Simulation summary

Crystal & Symmetry & System & Method & Remark & Result \\
\hline
tetragonal Ba4Hf3O10 (barium hafnium oxide) & I4/mmm, #139 & pressure: 4 GPa & r2SCAN & - & lowest optical phonon frequency at Γ (imaginary shown as negative) 52.33 cm^-1; mean electronic dielectric constant ε_∞ 4.229; mean long-wavelength refractive index 2.057; linear birefringence (e-ray index minus o-ray index) 0.011 \\
YCm5N6 & C2/m & - & HSE06 & - & theoretical energy gap for one spin direction 2.16 eV \\
rhombohedral BaZrO3 (barium zirconium oxide) & R-3c, #167 & Vac_Ba & r2SCAN with HSE06 band edges & - & ε(-/2-) − E_v 0.65 eV; E_c − ε(-/2-) 4.06 eV \\
monoclinic Zr4TiV3As4 (zirconium titanium vanadium arsenide) & C2/m, #12 & - & PBEsol & - & bulk modulus B_0 164 GPa \\
hexagonal Ga(IO3)3 & P63, #173 & N_O, Wyckoff 6c, x = 0.13, y = 0.55, z = 0.79 & r2SCAN with HSE06 band edges & further charges may be stable & E_ZPL (electron capture, initial charge 0) 2.71 eV; Franck–Condon shift for electron capture at charge 0 1.09 eV; mean phonon energy ħω for electron capture at q = 0 47 meV; lower limit of the Huang-Rhys parameter for electron capture at q = 0 22.9; classical barrier height E_b for radiationless electron capture at defect charge 0 0.61 eV; luminescence band maximum for radiative capture of an electron by the defect with charge 0 1.62 eV \\
Ir2In2B & C2/m & - & LDA & - & near-Fermi-level density of states (DOS, window half-width ≈ 0.4 eV) 0.326 states/eV per atom \\
aragonite CaCO3 & Pnma & interstitial O & r2SCAN with HSE06 band edges & - & luminescence band width at 300 K for capture of an electron by the defect with charge -1 1.05 eV \\
monoclinic Pr2AlGe6 (praseodymium aluminum germanide) & C2/m, #12 & - & r2SCAN & - & elastic stiffness C44 54.3 GPa; elastic stiffness C55 48.7 GPa; elastic stiffness C66 50.4 GPa; elastic stiffness C15 2.9 GPa; elastic stiffness C25 -1.0 GPa; elastic stiffness C35 -1.6 GPa \\
trigonal NbMo3SSe7 & P3m1, #156 & +1.6% (0001) biaxial strain, out-of-plane dimension fixed & HSE06 & - & near-Fermi-level density of states (DOS, window half-width ≈ 0.4 eV) 0.180 states/eV per atom \\
orthorhombic intermetallic MoNi2Rh & Pmm2, #25 & - & r2SCAN & - & electric field gradient (EFG) V_zz at rhodium nuclei -2.41 ×10²¹ V/m²; Rh quadrupolar asymmetry parameter η_Q 0.58 \\
monoclinic SiSe2 & P21/c, #14 & Si_Se, crystallographic site 4e, x/a = 0.16, y/b = 0.03, z/c = 0.2 & DD-RSH-CAM & - & ε(-/2-) − E_v 3.11 eV; E_c − ε(-/2-) 0.65 eV \\
PbHo5Te5 & C2/m & elements: metals & r2SCANh & - & lowest antisite pair formation energy 0.90 eV \\
tetragonal intermetallic CsEuBi & P4/nmm, #129 & - & r2SCAN+rVV10 & - & ΔE_hull 0.0 meV/atom; cohesive energy of the solid 2.77 eV atom⁻¹; density ρ 5.80 g/cm3; E_form (SOC) -0.847 eV atom⁻¹ \\
rhombohedral intermetallic Ba2Mg3Ag & R-3m, #166 & - & r2SCAN & - & E_form -0.09 eV atom⁻¹ \\
tetragonal Cs2AgHgCl6 (cesium silver mercury chloride) & I4/mmm, #139 & - & HSE06 & - & theoretical bandgap 0.87 eV \\
TiPt6Pd & P4/mmm & +1% biaxial strain in the (001) plane & EAM (force field) & without LO-TO splitting & highest-frequency Γ mode without LO–TO splitting 243 cm^-1 \\
rhombohedral KNaAl2H8 (potassium sodium aluminum hydride) & R-3m, #166 & - & r2SCAN & - & ΔE_hull 6 meV/atom; cohesive energy of the solid 2.55 eV atom⁻¹; density ρ 1.26 g/cm3 \\
orthorhombic intermetallic LaNi2Zn10 & Fmmm, #69 & - & r2SCAN & metallic, and in good metals electrons carry most of the heat & B/G 2.31; longitudinal elastic wave velocity (v_l) 4.45 km s⁻¹; S-wave velocity V_S 2.33 km s⁻¹; Debye velocity 2.61 km s⁻¹; θ_D 315 K; minimum lattice thermal conductivity 0.83 W/m-K \\
monoclinic Ca6Te5Se (10-1) surface & C2/m, #12 & Ca termination above Ca4Te5Se, from the bulk band edges & HSE06 & - & VBM depth below vacuum 4.92 eV \\
monoclinic Nb3Se4 (niobium selenide) & C2/m, #12 & - & r2SCAN & - & electronic density of states at the Fermi level N(E_F) 0.24 per eV per atom \\
TiV3W8 & P-4m2 & - & PET-OMat-S (machine-learned potential) & without LO-TO splitting & highest-frequency Γ mode without LO–TO splitting 304 cm^-1 \\
Sr2ScGaO5 & Ima2 & Ga vacancy & r2SCAN with HSE06 band edges & further charges may be stable & ε(0/2-) − E_v 1.61 eV; E_c − ε(0/2-) 2.89 eV; ε(2-/3-) − E_v 1.91 eV; E_c − ε(2-/3-) 2.60 eV \\
monoclinic Bi4TeS5 & C2/m, #12 & - & HSE06 + spin-orbit coupling & - & σ_3/τ (undoped, 300 K) 0.0019 ×10¹⁸ per Ω m s; σ_3/τ (undoped, 600 K) 0.18 ×10¹⁸ per Ω m s; σ_3/τ (undoped, 900 K) 0.86 ×10¹⁸ per Ω m s \\
orthorhombic IrMoO5 (iridium molybdenum oxide) & Amm2, #38 & - & LDA & - & theoretical bandgap 0.00 eV \\